Calculated properties

According to r2SCAN meta-GGA, orthorhombic GeSb2Se2Te2 (Imm2) has a cell volume V (Z = 2) of 424.4 Å³. According to r2SCAN meta-GGA, orthorhombic MgGa2TiO6 (Pna2_1) has a cell volume (40 atoms) of 413.6 Å³. At the r²SCAN-L level, tetragonal LaYMgAl (P4mm) (remark: doubtful: the cell isn't fully relaxed) shows a unit cell volume of 108.2 Å³ and a number of atoms in the cell of 4. At the r2SCAN meta-GGA level, orthorhombic Sr2P2O5 (Immm) shows a unit-cell volume of 352.3 Å³, a number of formula units Z of 2 and a volume per atom of 19.57 Å³.